First-principles data

With DFT (r2SCAN), we obtain for Co2 Sb2 Sr1 [I4/mmm] a formation energy relative to the convex hull of 159 meV/atom, a cohesive energy of 3.61 eV/atom, a D(E_F) of 0.45 per eV per atom, an unrenormalized Sommerfeld coefficient γ_0 of 5.25 mJ/(mol K²), a mass density of 7.05 g/cm³ and an energy of formation including the spin-orbit interaction of -0.345 eV/atom. Calculations on the (101̄0) surface of Mg1 N2 V1 [R3̄m] (5.8 Å film) with PBEsol+DMFT yield a Sommerfeld constant of 11.168 mJ/(mol K²).